[r2SCAN] BaAg2CrS4 in #23: net spin moment = 0.25 μ_B/atom
[PBEsol] Mn2AlB2 MAB phase in Cmmm, +1% uniaxial strain along [100]: net spin moment = 0.14 μ_B/atom